First-principles data

| crystal | case | functional | longest distance from La to its first shell of neighbours [Å] | strain normal to the (001) plane [%] |
|---|---|---|---|---|
| perovskite LaInO3 | +2.4% biaxial strain in the (001) plane | r2SCAN meta-GGA | 3.016 | -2.405 |